Computed values

Compound & Symmetry & System & Method & Remark & Result \\
\hline
Ag2PO3F & C2/c, No. 15 & fluorine self-interstitial, growth conditions giving the lowest defect formation energy & r2SCAN with HSE06 band edges & further charges may be stable & E_form at the VBM (q = 0) 1.32 eV; E_form at the VBM (q = -1) 2.79 eV \\
ZnIn2Se2S2 & P1, No. 1 & iron on the zinc site, growth conditions giving the lowest defect formation energy & r2SCAN+rVV10 with HSE06 band edges & - & E_form at the VBM (q = +1) -0.67 eV; E_form at the VBM (q = 0) 0.18 eV; E_form at the VBM (q = -1) 2.49 eV \\
ScI3 & R-3, No. 148 & scandium vacancy, growth conditions giving the lowest defect formation energy & r2SCAN+rVV10 with HSE06 band edges & - & E_form at the VBM (q = +1) 4.27 eV; E_form at the VBM (q = 0) 5.14 eV; E_form at the VBM (q = -2) 7.07 eV; E_form at the VBM (q = -3) 8.97 eV \\
Mg3(BO3)2 & Pnnm & Si on B's site, in the growth that favours it most & r2SCAN with HSE06 band edges & - & E_form at the VBM (q = +1) -2.76 eV; E_form at the VBM (q = 0) 2.77 eV; E_form at the VBM (q = -1) 7.84 eV \\
MgGa2SiAs4 & I-42m, No. 121 & lithium on the magnesium site, growth conditions giving the lowest defect formation energy & r2SCAN with HSE06 band edges & further charges may be stable & E_form at the VBM (q = 0) 0.99 eV; E_form at the VBM (q = -1) 1.13 eV \\
scheelite-type RbIO4 & - & barium on the rubidium site, μi fixed by the host's decomposition phases & r2SCAN with HSE06 band edges & further charges may be stable & E_form at the VBM (q = +1) -2.83 eV \\
wurtzite-stannite Cu2HgGeS4 & - & mercury vacancy, growth conditions giving the lowest defect formation energy & r2SCAN with HSE06 band edges & further charges may be stable & E_form at the VBM (q = 0) 2.06 eV; E_form at the VBM (q = -1) 2.11 eV; E_form at the VBM (q = -2) 2.31 eV \\
ZnAu2F8 & P21/c, No. 14 & aluminum on the zinc site, growth conditions giving the lowest defect formation energy & r2SCAN with HSE06 band edges & further charges may be stable & E_form at the VBM (q = +1) -1.17 eV; E_form at the VBM (q = 0) 1.52 eV \\